According to r2SCAN, Ni6Ir (space group C2) has a net magnetization of 0.76 μB/atom.
At the r2SCAN level, Al₉Cu₂Sr (space group I4₁/amd, #141) shows an ε″ (interband, 0.5 eV) of 192, an ε″ (interband, 0.75 eV) of 124, an ε″ (interband, 1 eV) of 81, an ε″ (interband, 1.25 eV) of 62, an ε″ (interband, 1.5 eV) of 46 and an ε″ (interband, 2 eV) of 25.
According to SG4, Nb4GaGeC2 (space group P-6m2) has a formation enthalpy of -0.65 eV/atom.
According to r2SCAN, Au₂LaSr (space group Amm2, #38) has a magnitude of the La quadrupole coupling constant of 14.0 MHz and a highest-frequency La NQR line of 2.71 MHz.
At the HSE06 level, HKS₃ (space group P2₁, #4) shows a calculated electronic band gap of 2.84 eV.
According to r2SCAN, Ba2Au3In (space group Fmmm) has a real permittivity ε′ at 633 nm of -6.7 and an imaginary dielectric function ε2(633 nm) of 12.
According to r²SCAN+rVV10, Cl₃I₃SeTl₈ (space group R3̄m, #166) has a Bader volume averaged over Tl sites of 34.7 Å3, a Bader volume averaged over Se sites of 36.2 Å3, a Bader volume averaged over I sites of 48.9 Å3 and a Bader volume averaged over Cl sites of 31.8 Å3.
At the r²SCAN + spin-orbit coupling level, electrons in SrAu2P4 (space group Fddd) (remark: The undoped crystal's own electrons and holes change the coefficient by 10 μV/K or more up to 10¹⁸ per cm³ at 300 K, up to 10²⁰ at 600 K and up to 10²⁰ at 900 K, and the second set's often at heavier doping and lower temperature too. Those values, of which some even have their sign reversed, hang on the gap, and on giving electrons and holes the same relaxation time. r2SCAN usually makes a gap too narrow. HSE06 gives these bands a gap of 0.45 eV) shows a Seebeck coefficient at 900 K and a carrier concentration of 1e+18 cm⁻³ of 60 μV K⁻¹, a Seebeck coefficient at 900 K and a carrier concentration of 1e+19 cm⁻³ of 34 μV K⁻¹, a Seebeck coefficient at 900 K and a carrier concentration of 1e+20 cm⁻³ of -158 μV K⁻¹ and a Seebeck coefficient at 900 K and a carrier concentration of 1e+21 cm⁻³ of -112 μV K⁻¹.